r2SCAN+rVV10 gives tetragonal Ni5SiS2 (I4/mmm) a net spin moment of 0.00 Bohr magnetons per atom. r2SCAN gives cubic BaMg3Pd (Pm-3m) a net spin moment of 0.10 Bohr magnetons per atom. r2SCAN+rVV10 predicts that orthorhombic CsZr4N5 (Cmmm) has a net spin moment of 0.00 Bohr magnetons per atom. r2SCAN+rVV10 gives hexagonal Y3Zr3RuBi2 (P-62m) a net spin moment of 0.32 Bohr magnetons per atom. PBEsol gives tetragonal MgMnP (P4/nmm) a net spin moment of 0.54 Bohr magnetons per atom. r2SCAN predicts that tetragonal Cu2MgAl3PS5 (P-4m2) has a net spin moment of 0.00 Bohr magnetons per atom. r2SCAN predicts that orthorhombic Sc6Zn2Al (Immm) has a net spin moment of 0.00 Bohr magnetons per atom. r2SCAN gives cubic TiSi (Fm-3m) a net spin moment of 0.00 Bohr magnetons per atom. r2SCAN gives rhombohedral MnPd12Cu6 (R-3) (remark: the magnetic order is undecided) a net spin moment of 0.29 Bohr magnetons per atom. r2SCAN+rVV10 gives monoclinic LiPuCl5 (C2/c) a net spin moment of 0.57 Bohr magnetons per atom. r2SCAN predicts that monoclinic Am5Ru2O12 (C2/m) has a net spin moment of 1.32 Bohr magnetons per atom. r2SCAN gives a (001)-oriented surface of monoclinic Ti6CoCu5 (C2/m) (18.9 Å thick layer) a net spin moment of 0.55 Bohr magnetons per atom.